DFT results

* monoclinic Sc4FeSb (space group C2/c, monoclinic): DFT (r2SCAN) C11 126 GPa, C12 22.9 GPa, C13 39.5 GPa, C22 118 GPa, C23 49.4 GPa, C33 113 GPa
* tetragonal La3RhTe2 (space group I4/mmm, tetragonal): r²SCAN+rVV10 C11 79.6 GPa, C12 54.5 GPa, C13 26.1 GPa, C33 128 GPa, C44 22.4 GPa, C66 48.3 GPa
* cubic Zr6ZnBi (space group Pm-3, cubic): DFT (r2SCAN) C11 189 GPa, C12 55.8 GPa, C44 40.7 GPa
* triclinic Fe2ScSnO6 (space group P1, triclinic): r²SCAN+U C44 66.7 GPa, C55 81.9 GPa, C66 82.6 GPa, C14 -0.1 GPa, C15 4.7 GPa, C16 1.2 GPa
* orthorhombic strontium monosilicide (space group Cmcm, orthorhombic): DFT (r2SCAN) C44 27.8 GPa, C55 41.1 GPa, C66 34.5 GPa
* orthorhombic Nb2BN (space group Cmcm, orthorhombic): DFT (r2SCAN) C11 515 GPa, C12 171 GPa, C13 201 GPa, C22 551 GPa, C23 169 GPa, C33 544 GPa
* C6H9ClCuN2O4 (space group P-1): r²SCAN+rVV10 C11 23.0 GPa, C12 14.7 GPa, C13 16.2 GPa, C22 84.7 GPa, C23 18.6 GPa, C33 28.7 GPa
* Ba3BiIr2O9 (space group C2/c): DFT (r2SCAN) C44 38.5 GPa, C55 46.8 GPa, C66 44.8 GPa, C15 6.3 GPa, C25 -3.7 GPa, C35 -7.5 GPa
* orthorhombic potassium silver carbonate (space group Ibca, orthorhombic): DFT (r2SCAN) C44 7.4 GPa, C55 16.1 GPa, C66 15.3 GPa
* tetragonal NiMn2N2 (space group I4/mmm, tetragonal): DFT (r2SCAN) C11 332 GPa, C12 138 GPa, C13 105 GPa, C33 261 GPa, C44 86.1 GPa, C66 178 GPa
* tetragonal MgCoRh2 (space group P4/mmm, tetragonal): DFT (r2SCAN) C11 250 GPa, C12 131 GPa, C13 115 GPa, C33 217 GPa, C44 103 GPa, C66 104 GPa
* monoclinic NH4C2HO4 (space group P21/c, monoclinic): r²SCAN+rVV10 C44 8.6 GPa, C55 21.9 GPa, C66 10.1 GPa, C15 13.4 GPa, C25 9.5 GPa, C35 17.0 GPa
* orthorhombic Nb2V2W (space group Cmcm, orthorhombic): DFT (r2SCAN) C11 287 GPa, C12 128 GPa, C13 128 GPa, C22 223 GPa, C23 159 GPa, C33 311 GPa
* orthorhombic Nd3Cu4Ge4 (space group Immm, orthorhombic): DFT (r2SCAN) C11 187 GPa, C12 70.9 GPa, C13 54.0 GPa, C22 166 GPa, C23 41.9 GPa, C33 197 GPa
* Ca2Rh (space group C2/m): DFT (r2SCAN) C44 25.7 GPa, C55 19.6 GPa, C66 21.2 GPa, C15 5.3 GPa, C25 -1.9 GPa, C35 4.9 GPa
* monoclinic InVSe3 (space group P21/m, monoclinic): DFT (r2SCAN) C46 7.0 GPa